Compound  Symmetry  Method  Magnetic moment [μB per formula unit]
Bi2Se2Te  Pnma  r²SCAN+rVV10  0.00
Mg4PdPt3  P4/mmm  DFT (r2SCAN)  0.00